Calculated properties

KAgSiAs$_{2}$ (space group #67) by r2SCAN+rVV10 shifted to the HSE06 gap -> calculated optical absorption onset relative to E$_{g}$ 0.26 eV, direct-transition absorption onset at α = 10 × 10⁴ cm⁻¹ 1.99 eV, linear absorption coefficient (direct transitions, 589 nm) 19 per μm, ideal solar cell efficiency for a 0.5 μm thick absorber with direct absorption only 23.5 %
Rb4U3Si4O17 (space group C2/m) by r2SCAN+U shifted to the HSE06 gap -> calculated optical absorption onset relative to E$_{g}$ 0.28 eV, direct-transition absorption onset at α = 10 × 10⁴ cm⁻¹ 2.82 eV, linear absorption coefficient (direct transitions, 589 nm) 0.00 per μm, ideal solar cell efficiency for a 0.5 μm thick absorber with direct absorption only 4.8 %
SnNbCl$_{6}$ (space group #12) by r2SCAN+rVV10 shifted to the HSE06 gap -> calculated optical absorption onset relative to E$_{g}$ 0.20 eV, direct-transition absorption onset at α = 10 × 10⁴ cm⁻¹ 1.31 eV, linear absorption coefficient (direct transitions, 589 nm) 0.00 per μm, ideal solar cell efficiency for a 0.5 μm thick absorber with direct absorption only 18.8 %
SnSb4Se7 (space group P21/m) by r2SCAN+rVV10 shifted to the HSE06 gap -> calculated optical absorption onset relative to E$_{g}$ 0.43 eV, direct-transition absorption onset at α = 10 × 10⁴ cm⁻¹ 1.79 eV, linear absorption coefficient (direct transitions, 589 nm) 33 per μm, ideal solar cell efficiency for a 0.5 μm thick absorber with direct absorption only 16.9 %
Cs$_{2}$Pr$_{2}$PaSe$_{6}$ (space group #12) by r2SCAN+rVV10 shifted to the HSE06 gap (remark: 4f levels left out) -> calculated optical absorption onset relative to E$_{g}$ 0.07 eV, direct-transition absorption onset at α = 10 × 10⁴ cm⁻¹ 4.22 eV, linear absorption coefficient (direct transitions, 589 nm) 1.6 per μm, ideal solar cell efficiency for a 0.5 μm thick absorber with direct absorption only 15.8 %
Th$_{2}$SbON (space group #119) by r2SCAN shifted to the HSE06 gap -> calculated optical absorption onset relative to E$_{g}$ 0.06 eV, direct-transition absorption onset at α = 10 × 10⁴ cm⁻¹ 1.27 eV, linear absorption coefficient (direct transitions, 589 nm) 11 per μm, ideal solar cell efficiency for a 0.5 μm thick absorber with direct absorption only 29.5 %
KInO (space group #12) by r2SCAN+rVV10 shifted to the HSE06 gap -> calculated optical absorption onset relative to E$_{g}$ 1.11 eV, direct-transition absorption onset at α = 10 × 10⁴ cm⁻¹ 2.37 eV, linear absorption coefficient (direct transitions, 589 nm) 3.0 per μm, ideal solar cell efficiency for a 0.5 μm thick absorber with direct absorption only 12.4 %
KCeMnTe$_{3}$ (space group #63) by r2SCAN+rVV10 shifted to the HSE06 gap -> calculated optical absorption onset relative to E$_{g}$ 0.15 eV, direct-transition absorption onset at α = 10 × 10⁴ cm⁻¹ 3.54 eV, linear absorption coefficient (direct transitions, 589 nm) 0.00 per μm, ideal solar cell efficiency for a 0.5 μm thick absorber with direct absorption only 6.8 %
YAgTe$_{2}$ (space group #156) by r2SCAN+rVV10 shifted to the HSE06 gap -> calculated optical absorption onset relative to E$_{g}$ 0.71 eV, direct-transition absorption onset at α = 10 × 10⁴ cm⁻¹ 2.54 eV, linear absorption coefficient (direct transitions, 589 nm) 0.00 per μm, ideal solar cell efficiency for a 0.5 μm thick absorber with direct absorption only 9.1 %
Ca$_{2}$CoIrO$_{6}$ (space group #2) by r2SCAN+U shifted to the HSE06 gap -> calculated optical absorption onset relative to E$_{g}$ 0.09 eV, direct-transition absorption onset at α = 10 × 10⁴ cm⁻¹ 1.64 eV, linear absorption coefficient (direct transitions, 589 nm) 40 per μm, ideal solar cell efficiency for a 0.5 μm thick absorber with direct absorption only 29.7 %
MnSiS$_{4}$ (space group #12) by r2SCAN+rVV10 shifted to the HSE06 gap -> calculated optical absorption onset relative to E$_{g}$ 0.47 eV, direct-transition absorption onset at α = 10 × 10⁴ cm⁻¹ 2.05 eV, linear absorption coefficient (direct transitions, 589 nm) 14 per μm, ideal solar cell efficiency for a 0.5 μm thick absorber with direct absorption only 19.2 %
KAg2CeCl8 (space group P-1) by r2SCAN+rVV10 shifted to the HSE06 gap -> calculated optical absorption onset relative to E$_{g}$ 0.00 eV, direct-transition absorption onset at α = 10 × 10⁴ cm⁻¹ 0.48 eV, ideal solar cell efficiency for a 0.5 μm thick absorber with direct absorption only 13.6 %
SbSF (space group #62) by r2SCAN+rVV10 shifted to the HSE06 gap -> calculated optical absorption onset relative to E$_{g}$ 0.18 eV, direct-transition absorption onset at α = 10 × 10⁴ cm⁻¹ 3.27 eV, linear absorption coefficient (direct transitions, 589 nm) 0.00 per μm, ideal solar cell efficiency for a 0.5 μm thick absorber with direct absorption only 15.8 %
LaSc3Te6 (space group P21/m) by r2SCAN+rVV10 shifted to the HSE06 gap -> calculated optical absorption onset relative to E$_{g}$ 0.52 eV, direct-transition absorption onset at α = 10 × 10⁴ cm⁻¹ 1.84 eV, linear absorption coefficient (direct transitions, 589 nm) 20 per μm, ideal solar cell efficiency for a 0.5 μm thick absorber with direct absorption only 11.6 %
Mg30CoCrO32 (space group P4/mmm) by r2SCAN+U shifted to the HSE06 gap -> calculated optical absorption onset relative to E$_{g}$ 0.77 eV, direct-transition absorption onset at α = 10 × 10⁴ cm⁻¹ 6.43 eV, linear absorption coefficient (direct transitions, 589 nm) 0.00 per μm, ideal solar cell efficiency for a 0.5 μm thick absorber with direct absorption only 3.0 %
CdHCl (space group #14) by r2SCAN shifted to the HSE06 gap -> calculated optical absorption onset relative to E$_{g}$ 0.21 eV, direct-transition absorption onset at α = 10 × 10⁴ cm⁻¹ 3.85 eV, linear absorption coefficient (direct transitions, 589 nm) 0.00 per μm, ideal solar cell efficiency for a 0.5 μm thick absorber with direct absorption only 8.0 %
PuI$_{3}$ (space group #148) by r2SCAN+rVV10 shifted to the HSE06 gap -> calculated optical absorption onset relative to E$_{g}$ 0.12 eV, direct-transition absorption onset at α = 10 × 10⁴ cm⁻¹ 3.97 eV, linear absorption coefficient (direct transitions, 589 nm) 0.00 per μm, ideal solar cell efficiency for a 0.5 μm thick absorber with direct absorption only 5.5 %
BaCa$_{4}$Te$_{5}$ (space group #12) by r2SCAN+rVV10 shifted to the HSE06 gap -> calculated optical absorption onset relative to E$_{g}$ 0.84 eV, direct-transition absorption onset at α = 10 × 10⁴ cm⁻¹ 3.27 eV, linear absorption coefficient (direct transitions, 589 nm) 0.00 per μm, ideal solar cell efficiency for a 0.5 μm thick absorber with direct absorption only 3.1 %
ThZnPN (space group R-3m) by r2SCAN shifted to the HSE06 gap -> calculated optical absorption onset relative to E$_{g}$ 0.30 eV, direct-transition absorption onset at α = 10 × 10⁴ cm⁻¹ 2.95 eV, linear absorption coefficient (direct transitions, 589 nm) 0.94 per μm, ideal solar cell efficiency for a 0.5 μm thick absorber with direct absorption only 17.5 %
CsAgPuS$_{3}$ (space group #63) by r2SCAN+rVV10 shifted to the HSE06 gap -> calculated optical absorption onset relative to E$_{g}$ 0.30 eV, direct-transition absorption onset at α = 10 × 10⁴ cm⁻¹ 1.82 eV, ideal solar cell efficiency for a 0.5 μm thick absorber with direct absorption only 23.4 %
HgPtTeO$_{6}$ (space group #163) by r2SCAN shifted to the HSE06 gap -> calculated optical absorption onset relative to E$_{g}$ 0.62 eV, direct-transition absorption onset at α = 10 × 10⁴ cm⁻¹ 3.54 eV, linear absorption coefficient (direct transitions, 589 nm) 0.00 per μm, ideal solar cell efficiency for a 0.5 μm thick absorber with direct absorption only 4.9 %
Rb$_{2}$K$_{3}$AgP$_{2}$ (space group #194) by r2SCAN+rVV10 shifted to the HSE06 gap -> calculated optical absorption onset relative to E$_{g}$ 0.76 eV, direct-transition absorption onset at α = 10 × 10⁴ cm⁻¹ 2.13 eV, linear absorption coefficient (direct transitions, 589 nm) 8.6 per μm, ideal solar cell efficiency for a 0.5 μm thick absorber with direct absorption only 16.5 %
BaPbSn (space group #156) by r2SCAN shifted to the HSE06 gap -> calculated optical absorption onset relative to E$_{g}$ 0.04 eV, direct-transition absorption onset at α = 10 × 10⁴ cm⁻¹ 0.27 eV, linear absorption coefficient (direct transitions, 589 nm) 55 per μm, ideal solar cell efficiency for a 0.5 μm thick absorber with direct absorption only 1.3 %
KCeAuSe3 (space group Cmcm) by r2SCAN+rVV10 shifted to the HSE06 gap -> calculated optical absorption onset relative to E$_{g}$ 0.41 eV, direct-transition absorption onset at α = 10 × 10⁴ cm⁻¹ 1.96 eV, linear absorption coefficient (direct transitions, 589 nm) 17 per μm, ideal solar cell efficiency for a 0.5 μm thick absorber with direct absorption only 20.9 %
Ag$_{2}$CuPt$_{2}$O$_{6}$ (space group #12) by r2SCAN shifted to the HSE06 gap -> calculated optical absorption onset relative to E$_{g}$ 0.33 eV, direct-transition absorption onset at α = 10 × 10⁴ cm⁻¹ 3.75 eV, linear absorption coefficient (direct transitions, 589 nm) 0.00 per μm, ideal solar cell efficiency for a 0.5 μm thick absorber with direct absorption only 5.2 %
Tl6Br3ClF2 (space group C2/m) by r2SCAN+rVV10 shifted to the HSE06 gap -> calculated optical absorption onset relative to E$_{g}$ 0.26 eV, direct-transition absorption onset at α = 10 × 10⁴ cm⁻¹ 3.50 eV, linear absorption coefficient (direct transitions, 589 nm) 0.00 per μm, ideal solar cell efficiency for a 0.5 μm thick absorber with direct absorption only 8.4 %
Ag$_{3}$VSeS$_{3}$ (space group #160) by r2SCAN+rVV10 shifted to the HSE06 gap -> calculated optical absorption onset relative to E$_{g}$ 0.41 eV, direct-transition absorption onset at α = 10 × 10⁴ cm⁻¹ 2.36 eV, linear absorption coefficient (direct transitions, 589 nm) 1.1 per μm, ideal solar cell efficiency for a 0.5 μm thick absorber with direct absorption only 16.1 %
RuAsTe (space group #14) by r2SCAN shifted to the HSE06 gap -> calculated optical absorption onset relative to E$_{g}$ 0.23 eV, direct-transition absorption onset at α = 10 × 10⁴ cm⁻¹ 1.97 eV, linear absorption coefficient (direct transitions, 589 nm) 22 per μm, ideal solar cell efficiency for a 0.5 μm thick absorber with direct absorption only 21.8 %
Sr5As3F (space group I4/mcm) by r2SCAN+rVV10 shifted to the HSE06 gap -> calculated optical absorption onset relative to E$_{g}$ 0.21 eV, direct-transition absorption onset at α = 10 × 10⁴ cm⁻¹ 2.26 eV, linear absorption coefficient (direct transitions, 589 nm) 7.2 per μm, ideal solar cell efficiency for a 0.5 μm thick absorber with direct absorption only 27.2 %
Rb3PmTb2Te6 (space group C2/m) by r2SCAN+rVV10 shifted to the HSE06 gap (remark: 4f levels left out) -> calculated optical absorption onset relative to E$_{g}$ 0.87 eV, direct-transition absorption onset at α = 10 × 10⁴ cm⁻¹ 2.88 eV, linear absorption coefficient (direct transitions, 589 nm) 0.00 per μm, ideal solar cell efficiency for a 0.5 μm thick absorber with direct absorption only 4.8 %
Ti$_{2}$CoIrAs$_{2}$ (space group #6) by r2SCAN shifted to the HSE06 gap -> calculated optical absorption onset relative to E$_{g}$ 0.65 eV, direct-transition absorption onset at α = 10 × 10⁴ cm⁻¹ 2.38 eV, linear absorption coefficient (direct transitions, 589 nm) 1.8 per μm, ideal solar cell efficiency for a 0.5 μm thick absorber with direct absorption only 14.6 %
LaPrNd2O4Se3 (space group Amm2) by r2SCAN shifted to the HSE06 gap (remark: 4f levels left out) -> calculated optical absorption onset relative to E$_{g}$ 0.15 eV, direct-transition absorption onset at α = 10 × 10⁴ cm⁻¹ 2.41 eV, linear absorption coefficient (direct transitions, 589 nm) 0.00 per μm, ideal solar cell efficiency for a 0.5 μm thick absorber with direct absorption only 15.1 %